DFT results

Q: What does r²SCAN give for CoSbS in P2<sub>1</sub>3, #198?
A: The NLO coefficient d<sub>powder</sub> is 48.4 pm/V, the maximum SHG coefficient d for parallel pump and harmonic polarizations is 66.1 pm/V, the index of refraction is 4.55 and the Miller's rule coefficient Δ is 0.006 pm/V.

Q: What does r²SCAN give for ordered Ba<sub>0.5</sub>Ca<sub>1.5</sub>Si<sub>5</sub>O<sub>3</sub>N<sub>6</sub> in P1, #1?
A: The NLO coefficient d<sub>powder</sub> is 1.17 pm/V, the maximum SHG coefficient d for parallel pump and harmonic polarizations is 2.31 pm/V and the Miller's rule coefficient Δ is 0.062 pm/V.

Task: estimate the r²SCAN result for Mg<sub>2</sub>GaPN<sub>4</sub> in Pmn2<sub>1</sub>, #31.
Answer: NLO coefficient d<sub>powder</sub> 1.25 pm/V, maximum SHG coefficient d for parallel pump and harmonic polarizations 1.79 pm/V and Miller's rule coefficient Δ 0.033 pm/V

Q: What does r²SCAN give for Ca<sub>2</sub>TiO(PO<sub>4</sub>)<sub>2</sub> in Cc, #9?
A: The NLO coefficient d<sub>powder</sub> is 5.56 pm/V, the maximum SHG coefficient d for parallel pump and harmonic polarizations is 11.5 pm/V and the Miller's rule coefficient Δ is 0.355 pm/V.